{"compound": "CsEuPSe4", "space_group": "P21/m", "method": "r²SCAN+rVV10", "main component V_zz of the EFG tensor at Cs [×10²¹ V/m²]": 6.08, "η_Q(Cs)": 0.88, "modulus of the cesium nuclear quadrupole coupling e²Qq/h [MHz]": 0.504, "highest NQR transition frequency for Cs [MHz]": 0.099, "main component V_zz of the EFG tensor at Eu [×10²¹ V/m²]": -7.82, "η_Q(Eu)": 0.41}
{"compound": "Bi₂Se₂S", "space_group": "Pnma, No. 62", "system": "vacancy on the Se sublattice, site 4c at 0.22 0.25 0.3", "method": "DD-RSH-CAM", "remark": "further charges may be stable", "transition level (2+/0) above E_v [eV]": 1.36, "transition level (2+/0) below E_c [eV]": 0.11}